r2SCAN meta-GGA gives ZrSeTe (space group No. 216) a lowest Γ-point phonon frequency excluding acoustic modes (imaginary reported as negative) of 55.41 cm-1, an αV/3 (300 K) of 12.02 10⁻⁶/K, a Grüneisen coefficient at a temperature of 300 K of 0.928, a constant-pressure heat capacity at 300 K of 72.84 J/(mol K) and a S(298.15 K) of 119.46 J/(mol K).
r2SCAN meta-GGA gives CSi7 (space group No. 38) a lowest Γ-point phonon frequency excluding acoustic modes (imaginary reported as negative) of 106.0 cm-1, an αV/3 (300 K) of 2.858 10⁻⁶/K, a Grüneisen coefficient at a temperature of 300 K of 0.500, a constant-pressure heat capacity at 300 K of 152.40 J/(mol K) and a S(298.15 K) of 138.24 J/(mol K).
PET-OMAD-S (machine-learned potential) predicts that YGa (space group Cmcm) has a lowest Γ-point phonon frequency excluding acoustic modes (imaginary reported as negative) of 96.41 cm-1, an αV/3 (300 K) of 13.81 10⁻⁶/K, a Grüneisen coefficient at a temperature of 300 K of 1.540, a constant-pressure heat capacity at 300 K of 49.12 J/(mol K) and a S(298.15 K) of 77.04 J/(mol K).
r2SCAN meta-GGA gives ordered ScAs0.75Sb0.25 (space group No. 65) a lowest Γ-point phonon frequency excluding acoustic modes (imaginary reported as negative) of 99.14 cm-1, an αV/3 (300 K) of 11.08 10⁻⁶/K, a Grüneisen coefficient at a temperature of 300 K of 1.585, a constant-pressure heat capacity at 300 K of 47.70 J/(mol K) and a S(298.15 K) of 62.30 J/(mol K).
DFT (PBEsol) predicts that LuSbO4 (space group No. 65) has a lowest Γ-point phonon frequency excluding acoustic modes (imaginary reported as negative) of 102.9 cm-1, an αV/3 (300 K) of 2.991 10⁻⁶/K, a Grüneisen coefficient at a temperature of 300 K of 0.627, a constant-pressure heat capacity at 300 K of 115.44 J/(mol K) and a S(298.15 K) of 122.34 J/(mol K).
DFT (PBEsol) predicts that MoAl5 (space group P6322) has a lowest Γ-point phonon frequency excluding acoustic modes (imaginary reported as negative) of 148.6 cm-1, an αV/3 (300 K) of 10.32 10⁻⁶/K, a CTE perpendicular to c at 300 K of 10.79 10⁻⁶/K, a c-axis coefficient of thermal expansion (CTE) at 300 K of 9.401 10⁻⁶/K, a Grüneisen coefficient at a temperature of 300 K of 1.627 and a constant-pressure heat capacity at 300 K of 134.28 J/(mol K).
DFT (PBEsol) predicts that NiCu2Al (space group No. 123) has a lowest Γ-point phonon frequency excluding acoustic modes (imaginary reported as negative) of 176.7 cm-1, an αV/3 (300 K) of 12.91 10⁻⁶/K, a Grüneisen coefficient at a temperature of 300 K of 1.949, a constant-pressure heat capacity at 300 K of 94.96 J/(mol K) and a S(298.15 K) of 114.36 J/(mol K).
r2SCAN meta-GGA gives TiNiAl2 (space group No. 63) a lowest Γ-point phonon frequency excluding acoustic modes (imaginary reported as negative) of 161.7 cm-1, an αV/3 (300 K) of 9.424 10⁻⁶/K, a Grüneisen coefficient at a temperature of 300 K of 1.534, a constant-pressure heat capacity at 300 K of 90.00 J/(mol K) and a S(298.15 K) of 95.72 J/(mol K).
DFT (PBEsol) gives AuRhS2 (space group No. 166) a lowest Γ-point phonon frequency excluding acoustic modes (imaginary reported as negative) of 83.86 cm-1, an αV/3 (300 K) of 3.464 10⁻⁶/K, a CTE perpendicular to c at 300 K of 1.223 10⁻⁶/K, a c-axis coefficient of thermal expansion (CTE) at 300 K of 7.945 10⁻⁶/K, a Grüneisen coefficient at a temperature of 300 K of 0.587 and a constant-pressure heat capacity at 300 K of 87.12 J/(mol K).
PET-OMAD-S (machine-learned potential) gives AgAlSeTe (space group No. 24) a lowest Γ-point phonon frequency excluding acoustic modes (imaginary reported as negative) of 19.16 cm-1, an αV/3 (300 K) of 3.764 10⁻⁶/K, a Grüneisen coefficient at a temperature of 300 K of 0.398, a constant-pressure heat capacity at 300 K of 93.80 J/(mol K) and a S(298.15 K) of 162.80 J/(mol K).
DFT (PBEsol) predicts that CaMg3 (space group P63/mmc) has a lowest Γ-point phonon frequency excluding acoustic modes (imaginary reported as negative) of 71.81 cm-1, an αV/3 (300 K) of 22.56 10⁻⁶/K, a CTE perpendicular to c at 300 K of 22.41 10⁻⁶/K, a c-axis coefficient of thermal expansion (CTE) at 300 K of 22.86 10⁻⁶/K, a Grüneisen coefficient at a temperature of 300 K of 1.376 and a constant-pressure heat capacity at 300 K of 99.44 J/(mol K).
PET-OMAD-S (machine-learned potential) gives ZrPd2Si2 (space group I4/mmm) a lowest Γ-point phonon frequency excluding acoustic modes (imaginary reported as negative) of 105.9 cm-1, an αV/3 (300 K) of 9.799 10⁻⁶/K, a Grüneisen coefficient at a temperature of 300 K of 2.031, a constant-pressure heat capacity at 300 K of 113.85 J/(mol K) and a S(298.15 K) of 146.10 J/(mol K).
PET-OMAD-S (machine-learned potential) gives CaMg2Sb2 (space group No. 164) (at p = 6 GPa) a lowest Γ-point phonon frequency excluding acoustic modes (imaginary reported as negative) of 90.47 cm-1, an αV/3 (300 K) of 10.44 10⁻⁶/K, a CTE perpendicular to c at 300 K of 4.854 10⁻⁶/K, a c-axis coefficient of thermal expansion (CTE) at 300 K of 21.61 10⁻⁶/K, a Grüneisen coefficient at a temperature of 300 K of 1.275 and a constant-pressure heat capacity at 300 K of 117.40 J/(mol K).
DFT (PBEsol) predicts that TaMoRuPt (space group Pmmm) has a lowest Γ-point phonon frequency excluding acoustic modes (imaginary reported as negative) of 116.4 cm-1, an αV/3 (300 K) of 6.959 10⁻⁶/K, a Grüneisen coefficient at a temperature of 300 K of 2.277, a constant-pressure heat capacity at 300 K of 98.52 J/(mol K) and a S(298.15 K) of 140.04 J/(mol K).
PET-OMAD-S (machine-learned potential) gives HfSn2GeO8 (space group No. 12) a lowest Γ-point phonon frequency excluding acoustic modes (imaginary reported as negative) of 82.90 cm-1, an αV/3 (300 K) of 4.125 10⁻⁶/K, a Grüneisen coefficient at a temperature of 300 K of 0.899, a constant-pressure heat capacity at 300 K of 226.1 J/(mol K) and a S(298.15 K) of 218.9 J/(mol K).
PET-OMAD-S (machine-learned potential) gives ordered Hf0.25Ti0.75N (space group No. 47) a lowest Γ-point phonon frequency excluding acoustic modes (imaginary reported as negative) of 152.2 cm-1, an αV/3 (300 K) of 7.538 10⁻⁶/K, a Grüneisen coefficient at a temperature of 300 K of 1.768, a constant-pressure heat capacity at 300 K of 38.04 J/(mol K) and a S(298.15 K) of 34.68 J/(mol K).